Simulation summary

Crystal; Space group; Method; Remark; Result
orthorhombic Ta2FeCoPd4; Cmmm; r2SCAN; -; ΔEf -0.27 eV/atom
YInO3; Cm; r2SCAN+D3(BJ)-ATM; doubtful: it includes the strain energy of another functional's geometry; energy of mixing ΔE_mix (reference states: Y2O3 and In2O3, both in space group C2/m) 15.50 meV atom⁻¹